Calculations on Hf4CN3 (Pm-3m) with PBE yield a unit cell volume of 94.94 Å³ and a number of atoms in the cell of 8.

Calculations on Mg2Rh3In (P4/mmm) with PET-MAD-S 1.6 (machine-learned potential) yield a unit cell volume (Z = 1) of 91.80 Å³ and a volume per atom of 15.30 Å³.

With PBEsol, we obtain for Ca3Hg (Cmcm) a conventional cell volume (Z = 4) of 541.1 Å³.

With r2SCAN, we obtain for Zr4Co3Rh (R-3m) a unit-cell volume (hexagonal axes, 24 atoms) of 405.1 Å³ and a volume per atom of 16.88 Å³.

Calculations on InGa5Sb3Bi3 (Pmm2) with PET-MAD-S 1.6 (machine-learned potential) yield a cell volume V of 378.2 Å³, a number of formula units Z of 1 and a volume per atom of 31.51 Å³.

Calculations on CuHg2InSe4 (I-42m) with rSCAN yield a conventional cell volume of 432.9 Å³ and a number of formula units Z of 2.

Calculations on Cu6ZnCdSn4O12 (I4mm) with rev-vdW-DF2 yield a cell volume V of 696.7 Å³ and a number of atoms in the cell of 48.

Calculations on Mg4Mn3Ga3 (R3) with r2SCAN yield a volume of the conventional unit cell (hexagonal axes) of 4190 Å³ and a number of atoms in the cell of 240.

Calculations on V4InC2Sb (P-6m2) with r²SCAN+SOC yield a unit-cell volume of 107.8 Å³, a number of atoms in the cell of 8 and a volume per atom of 13.47 Å³.

Calculations on HfSi4C5 (R3m) with MACE-MPA-0 (machine-learned potential) yield a unit cell volume (hexagonal axes) of 350.8 Å³ and a number of formula units Z of 3.

With r2SCAN, we obtain for Cs2B3C13 (Cmmm) a unit cell volume (72 atoms) of 1096 Å³.

Calculations on L12 Ag3Au (Pm-3m) with PBE yield a volume of the unit cell of 71.17 Å³, a number of atoms in the cell of 4 and a volume per atom of 17.79 Å³.

Calculations on Hg2Ta2O7 (Fd-3m) with r²SCAN+rVV10 yield a unit cell volume (Z = 8) of 1141 Å³ and a volume per atom of 12.97 Å³.

With HSE06, we obtain for RbLi2Bi (Pmmn) a volume of the conventional unit cell of 249.6 Å³, a number of atoms in the cell of 8 and a volume per atom of 31.20 Å³.

Calculations on TiZnMg2 (P4/mmm) with optB86b-vdW yield a unit cell volume (Z = 1) of 71.20 Å³ and a volume per atom of 17.80 Å³.

Calculations on Au2Zn (P63/mmc) with r2SCAN yield a cell volume V of 98.34 Å³ and a number of formula units Z of 2.

Calculations on VPtAl (F-43m) with HSE06 yield a conventional cell volume (Z = 4) of 198.5 Å³.

Calculations on Ca2NBr (R-3m) with r2SCAN yield a conventional cell volume (hexagonal axes) of 244.2 Å³ and a number of atoms in the cell of 12.

With HSEsol, we obtain for FrRbCu2Te2 (C2/m) a cell volume V (Z = 2) of 382.5 Å³ and a volume per atom of 31.87 Å³.

With HSE12s, we obtain for Ni2AgIn (P4/mmm) a unit cell volume (Z = 1) of 57.51 Å³.

With HSE06, we obtain for YBiSc2S6 (R3) a unit cell volume (hexagonal axes) of 700.8 Å³ and a number of atoms in the cell of 30.

With PBEsol, we obtain for Cu2GeSe3 (Cmc21) a volume of the unit cell of 507.3 Å³ and a number of atoms in the cell of 24.

Calculations on stannite Cu2CdSnSe4 (I-42m) with PBE yield a volume of the conventional unit cell (Z = 2) of 406.1 Å³.

With LDA, we obtain for skutterudite EuOs4Sb12 a unit cell volume (34 atoms) of 791.5 Å³ and a volume per atom of 23.28 Å³.

With MACE-MPA-0+D3(BJ) (machine-learned potential), we obtain for In5AsSb4 (I-4) a unit cell volume of 669.5 Å³, a number of formula units Z of 2 and a volume per atom of 33.48 Å³.

Calculations on Ti3Cr2MoN6 (P-6) with PET-OMat-S (machine-learned potential) yield a cell volume V of 119.5 Å³ and a number of formula units Z of 1.

With r²SCAN+rVV10, we obtain for Li5SrYbBi3 (I4mm) a volume of the unit cell of 474.6 Å³ and a number of formula units Z of 2.

Calculations on MgSn7(SCN)8F8 (Cm) with HSE06+D3 yield a cell volume V (80 atoms) of 1506 Å³.

With PBEsol, we obtain for 4H-ZnS (P63mc) a unit cell volume (8 atoms) of 153.6 Å³.

Calculations on Cu2ZnGeSe3Te (Cm) with PBEsol yield a unit cell volume of 363.1 Å³, a number of formula units Z of 2 and a volume per atom of 22.69 Å³.

Calculations on InAl2NP2 (I-4m2) with r2SCAN yield a unit cell volume (Z = 2) of 213.3 Å³.

Calculations on cubic KCdF3 (Pm-3m) with PBE yield a unit cell volume of 89.06 Å³ and a number of formula units Z of 1.